Formula, Space group, System, Functional, Work function [eV]
ThAgSbO, P4/nmm, (103) surface, r2SCAN, 3.5
InSn (110) surface, I41/amd, 3.4 Å film, HSE06, 4.1
SrRhPdBi2 (100) surface, P21/m, "top layer Bi, then SrPdBi", r²SCAN+rVV10, 3.9
ScHfCuGa, F-43m, "(110) surface, 6.9 Å film", vdW-DF, 3.6